According to r2SCAN, the Ba-Ir-Zn compound BaIrZn2 in #63 has a bulk resistivity times mean free path along the axis where the product is largest of 28.4 ×10⁻¹⁶ Ω m². At the r2SCAN level, Ti8O13 (titanium oxide) in #12 shows a density of 4.32 g/cm^3, a formation energy ΔEcp relative to the most competing phases of 6 meV atom⁻¹, an energy of cohesion of 6.75 eV/atom and a DOS(EF) of 0.26 per eV per atom. According to r2SCAN+rVV10 with HSE06 band edges, Li on Hg's site in HgCd3Te4 in P-43m (in the growth that favours it most) has a formation energy at the VBM for charge state +1 of 1.44 eV, a formation energy at the VBM for charge state 0 of 0.80 eV and a formation energy at the VBM for charge state -1 of 0.84 eV. At the r2SCAN+rVV10 level, Pnma CaTiO3(010) on R-3m LiCoO2(10-14) shows a work of separation W_sep of 2.41 J m-2, a shortest distance across the interface of 1.89 Å and an interfacial dipole energy of 0.18 eV. According to r2SCAN+rVV10, C6H10O3 in #2 has an average Bader volume of C of 8.6 Å³, an average Bader volume of H of 5.0 Å³ and an average Bader volume of O of 16.9 Å³. At the r2SCAN level, Sc3PtIn3Ge2 in P-62m shows an average Bader volume of Sc of 12.6 Å³, an average Bader volume of Pt of 25.4 Å³, an average Bader volume of In of 20.8 Å³ and an average Bader volume of Ge of 27.3 Å³. At the r2SCAN level, AgScP2O7 in #14 shows an average on-site IFC (Ag) of 41 N/m, an average on-site IFC (Sc) of 268 N/m, an average on-site IFC (P) of 1005 N/m and an average on-site IFC (O) of 359 N/m. At the r2SCAN+rVV10 level, Cs4SrGe3Se9 in #146 shows a nearest-neighbour Ge–Se distance of 2.31 Å, a nearest-neighbour Sr–Se distance of 3.10 Å and a nearest-neighbour Cs–Se distance of 3.60 Å. According to r2SCAN+rVV10, RbLiCaBr4 (rubidium lithium calcium bromide) in #11 has a cell volume per atom of 30.4 A^3/atom. At the r2SCAN level, W2RhIr2B5 (tungsten rhodium iridium boride) in #44 shows a cell volume per atom of 10.6 A^3/atom. Experiment gives the interface of GaN with CaO a valence band offset of 1 eV (GaN's edge is the higher, film, XPS) and a conduction band offset of 2.5 eV (CaO's edge is the higher, film, XPS). According to r2SCAN+rVV10, a CaO(100)/hexagonal GaN(11-20) stack (remark: this method missed its lab check) has a valence-band edge of CaO above that of GaN of -0.49 eV and a conduction-band edge of CaO above that of GaN of 1.34 eV. According to r2SCAN with HSE06's shift, amorphous In0.6Mg0.29Ga0.11Ox (remark: a learned potential made the glass) has a n at 633 nm of 2.017. According to r2SCAN+U, Ca2MnFeO5 (calcium manganese iron oxide) in #62 (at T = 300 K) has a median mean free path of heat carriers of 31 nm, a median vg (heat carriers) of 3.4 km/s and a median heat-carrier lifetime of 6.4 ps. At the r2SCAN level, Ra3Si2B6O16 in P-1 shows a calculated band-gap energy of 5.83 eV. According to r2SCAN, the Y-Mn-Ga compound Y2MnGa10 in #139 has a principal component of the electric field gradient at the yttrium site of 4.78 ×10²¹ V/m², an asymmetry parameter η of the Y EFG tensor of 0.00, a principal component of the electric field gradient at the manganese site of -3.27 ×10²¹ V/m², an asymmetry parameter η of the Mn EFG tensor of 0.00, a magnitude of CQ(Mn) of 26.1 MHz and a highest nuclear quadrupole resonance frequency of manganese of 7.82 MHz. At the r2SCAN level, the Nb-Rh compound NbRh2 in #139 shows a calculated band-gap energy of 0.00 eV. Experimentally, Y2Zr2O7 (Fm-3m) has a formation enthalpy of -985.18 kcal/mol, or -3.8838 eV/atom (298 K). According to r2SCAN, Y2Zr2O7 (yttrium zirconium oxide) in #6 has a formation energy of -3.77 eV/atom. At the r2SCAN level, a (10-10)-oriented surface of Hf2InP (hafnium indium phosphide) in #194 shows a specific surface energy of 1.22 J m-2. According to r2SCAN, the Sr-Ag-Al compound SrAg2Al in #62 has a cell volume per atom of 23.0 A^3/atom. According to r2SCAN+U, Mn3SnO6 (manganese tin oxide) in #7 has an antiferromagnetic transition temperature of 115 K, a T_ord (mean field) of 170 K, a Curie–Weiss temperature of 22 K, a magnon bandwidth W of 35 meV and a maximum magnon propagation speed of 4.0 km/s. According to PBEsol, Ru2Ta2C3 in C2/m (on the lattice of Cr2Ta2C3) has a calculated band-gap energy of 0.00 eV. At the r2SCAN level, ZrSi2(010)/Si(001) interface with As substituted for Si (impurity sheet density 1.69×10¹⁴ cm⁻²) (remark: the contact is strongly strained; an idealized interface; this method failed its lab check) shows an energy of the substitutional solute deep inside the Si region, relative to the primary interface site of 0.64 eV, a substitutional impurity energy in the seventh atomic plane of silicon, referenced to the principal interface site of 0.61 eV, a site energy when replacing a host atom in the third silicon atomic layer, with the main interface site taken as zero of 0.46 eV, a solute energy relative to the main interface site (Si site, second atomic layer on the Si side) of 0.43 eV, an energy with respect to the main interfacial site when replacing Si in the first atomic layer of silicon of 0.26 eV and an energy at the Si site in the second atomic layer of ZrSi2 relative to the main interface site of 0.00 eV. According to r2SCAN, CuMg30GaV16O72 in #143 has an effective electron mass mn* in the direction of lowest mass of 23.51 m_0, a maximum directional electron effective mass of 44.83 m_0, a splitting between the lowest and next conduction bands at the conduction band minimum of 0.08 eV, a smallest vertical gap to the next band up among states near the conduction band edge of 0.06 eV, a magnitude of the exchange splitting of the conduction band edge of 0.00 eV and a splitting between the top two valence bands at the VBM of 0.00 eV. At the r2SCAN level, ScAu2In in Fm-3m shows an rms atomic displacement of scandium per Cartesian direction at 298 K of 0.103 Å, an rms atomic displacement of gold per Cartesian direction at 298 K of 0.133 Å and an rms atomic displacement of indium per Cartesian direction at 298 K of 0.112 Å.